First-principles data

[DD-RSH-CAM] rhombohedral BaTiO3, interstitial H atom (H_i) (remark: further charges may be stable): transition level above valence band (+1/0) = 3.59 eV
[r²SCAN+U] TaWO4 [Cmmm]: theoretical band gap = 0.70 eV
[r²SCAN+rVV10 shifted to the HSE06 gap] WOBr4 [I4]: refractive index at long wavelengths = 2.65, electronic permittivity = 7.03, refractive index at 589 nm = 3.56, birefringence at long wavelengths = 0.499, birefringence at 589 nm = 1.302, onset of direct absorption at 1 per μm = 1.81 eV
[r²SCAN] BC2V6 [R-3], -1% biaxial strain in the (0001) plane: volume = 10.8 Å³ per atom
[CHGNet 0.3.0 (machine-learned potential)] monoclinic Pd4InGaAl4 [C2/m], uniaxial strain ∥ [001]: -1% (remark: doubtful: it relaxed to a cell whose proportions differ from the given one's by over 8%): lowest optical phonon at the zone centre (negative if imaginary) = 20.68 cm⁻¹
[r²SCAN+rVV10] I4/mcm KInTe2(211) on P42/mnm SnO2(101): work of separation = 0.965 J/m², shortest distance across = 2.17 Å, interface dipole = -1.28 eV
[r²SCAN] monoclinic CuHgGeF6 [C2]: nearest neighbours (Ge–F) = 1.78 Å, nearest neighbours (Cu–F) = 2.00 Å, nearest neighbours (Hg–Hg) = 2.65 Å
[r²SCAN] hexagonal LaNi4B [P6/mmm]: field gradient Vzz (B) = -0.39 ×10²¹ V/m², field gradient's asymmetry (B) = 0.00, quadrupole coupling size (B) = 0.385 MHz, highest NQR line (B) = 0.192 MHz
[r²SCAN] tetragonal Zr4IrBi2 [I4/mcm]: states at the Fermi level = 0.41 per eV per atom
[r²SCAN+U] triclinic Gd2V2O7 [P-1]: density = 6.14 g/cm³, energy above competing phases = 80 meV/atom
[GGA-PBEsol] monoclinic V2OF4 [C2/c]: shear modulus (Hill average) = 41.94 GPa, Young's modulus (Hill average) = 107.5 GPa, largest spin moment on one atom = 1.530 μB, Poisson's ratio (Hill average) = 0.282, longitudinal speed of sound in a polycrystal = 5.893 km/s, transverse speed of sound in a polycrystal = 3.246 km/s
[r²SCAN+rVV10] As2S3 [Pnma]: elastic constant (C11) = 27.8 GPa, elastic constant (C12) = 14.7 GPa, elastic constant (C13) = 15.3 GPa, elastic constant (C22) = 119 GPa, elastic constant (C23) = 22.6 GPa, elastic constant (C33) = 32.8 GPa
[r²SCAN+rVV10] orthorhombic Cs2NaInAs2 [Ibam]: shear modulus = 12 GPa, Young's modulus = 30 GPa
[r²SCAN] Sr2CuO2F [R-3m]: electron Frohlich coupling = 3.41, electron polaron binding = 135 meV, electron polaron mass = 1.9 m_e, hole Frohlich coupling = 15.5, mean longitudinal polar phonon = 38 meV
[HSE] Ba2AgIrO6 [Fm-3m]: theoretical gap of one spin = 3.97 eV
[r²SCAN] tetragonal Ti3CuZn2 [P4/mmm]: resistivity times mean free path along worst axis = 19.2 ×10⁻¹⁶ Ω m²